| formula | space group | system | functional | remark | result |
|---|---|---|---|---|---|
| Li2VO(SO4)2 | I4cm | - | HSE06 | - | electronic permittivity 2.53; refractive index 1.59; birefringence 0.038; reflectance below the gap 0.052; electronic polarisability 13.7 Å³ per formula unit |
| ordered Hg0.25Cd0.75Te | P-43m | lithium incorporated on the cadmium sublattice, growth conditions most conducive to defect formation | r2SCAN+rVV10 with HSE06 band edges | - | formation energy with Fermi level at valence band top (charge +1) 1.07 eV; formation energy with Fermi level at valence band top (charge 0) 0.80 eV; formation energy with Fermi level at valence band top (charge -1) 0.84 eV |
| Sc3CuGa3 | C2/m | - | r2SCAN | - | interband ε2 (0.5 eV) 49; interband ε2 (0.75 eV) 52; interband ε2 (1 eV) 40; interband ε2 (1.25 eV) 29; interband ε2 (1.5 eV) 23; interband ε2 (2 eV) 14 |
| Fe5(PO4)4 | P-1 | - | r2SCAN+U | - | bulk modulus 80 GPa |
| Ba2TbNbO6 | I4/m | (110) surface, ending in O over 2 Ba, from the bulk band edges | HSE06 | 4f levels left out | surface ionization energy 4.84 eV |
| ScInIrO6 | P-31c | - | r2SCAN | - | mean electron effective mass 3.30 m_e |
| Y2WMoC3 | Cm | - | r2SCAN | - | colour CIELAB (L*) 70; colour CIELAB (a*) 3; colour CIELAB (b*) 1; colour CIELAB (C*) 3 |
| Zn(NH3)2Cl2 | Ima2 | - | r2SCAN+rVV10 | - | electron density of states mass 0.41 m_e; effective density of conduction states at 300 K 6.6e+18 per cm³; distance to the next conduction band 1.56 eV; hole mass 1.6 m_e; hole density of states mass 2.1 m_e; effective density of valence states at 300 K 7.6e+19 per cm³ |
| FeN2Se2 | C2/m | - | r2SCAN+rVV10 | - | electrons per atom (filled shells, Fe 3d) 6.5; band centre from the Fermi level (filled shells, Fe 3d) -2.96 eV; electrons per atom (filled shells, N 2p) 3.0; band centre from the Fermi level (filled shells, N 2p) -7.10 eV; electrons per atom (filled shells, Se 4p) 4.3; band centre from the Fermi level (filled shells, Se 4p) -3.38 eV |
| LaAuOTe | Cmme | - | r2SCAN | - | electronic permittivity 8.49; ionic permittivity 9.91; refractive index 2.91; birefringence 0.254; reflectance below the gap 0.239; electronic polarisability 15.8 Å³ per formula unit |
| Sc2Cu4Ga3 | Cmce | - | r2SCAN | - | plasma frequency 3.89 eV; rms Fermi velocity 4.20 ×10⁵ m/s; resistivity times mean free path 14.8 ×10⁻¹⁶ Ω m²; lowest plasma frequency 3.26 eV; highest plasma frequency 4.50 eV; resistivity times mean free path along best axis 11.7 ×10⁻¹⁶ Ω m² |
| Co2AlSi | Fm-3m | ferromagnetic (001) sheets with alternating magnetization | HSE06 | - | density of states within about 0.4 eV of the Fermi level 0.174 states/eV per atom; largest spin moment on one atom 1.074 μB; energy relative to the ferromagnetic start 53.76 meV per Co atom |
| Li2ThBi2 | P-3m1 | external pressure of 2 GPa | r2SCAN+rVV10 | - | calculated smallest direct gap 1.119 eV |
| trichloroethane | Pnma | - | r2SCAN+rVV10 | - | nearest neighbours (C–H) 1.09 Å; nearest neighbours (C–C) 1.50 Å; nearest neighbours (C–Cl) 1.79 Å |
| Ti2CoIr | P4/mmm | - | r2SCAN | - | log moment slope with log volume 1.36; hydrostatic bulk modulus 203 GPa |
| Y5PS5 | C2/m | - | r2SCAN | - | unscreened plasma energy of free electrons 3.85 eV; least unscreened plasma energy over polarisations 3.29 eV; lowest plasmon 1.75 eV; width of clear window above plasmon 0.84 eV; sunlight absorbed by an opaque piece 61 %; daylight through a 10 nm film 90 % |
| yttrium nickel borocarbide | I4/mmm | neutral yttrium vacancy, relative to the pure elements, supercell of 30 atoms | LDA | doubtful: it includes the strain energy of another functional's geometry | formation energy 5.33 eV |
| BaCu2 | P6/mmm | - | optB88-vdW | - | formation energy -0.15 eV/atom |
| orthorhombic antiperovskite Ca3AsN | - | nitrogen antisite on the arsenic site | r2SCAN with HSE06 band edges | - | unpaired electrons (charge 0) 0.00; unpaired electrons (charge -1) 1 |
| Tl3SbS3 | R3m | - | r2SCAN | - | formation energy -0.45 eV/atom |
| TiTaW2 | F-43m | - | r2SCAN | - | shear modulus 78.7 GPa; Young's modulus 212 GPa; Poisson ratio 0.35; density 15.1 g/cm³; hydrostatic bulk modulus 231 GPa; universal anisotropy index 0.00 |
| scottyite (BaCu2Si2O7) | - | - | r2SCAN+U | - | formation energy -2.46 eV/atom |
| Sr3Zn3In | C2/m | - | r2SCAN | - | field gradient Vzz (In) 7.62 ×10²¹ V/m²; field gradient's asymmetry (In) 0.09; quadrupole coupling size (In) 142 MHz; highest NQR line (In) 23.7 MHz |
| BeAl2S4 | I-42m | - | HSE06 | - | calculated band gap 4.00 eV |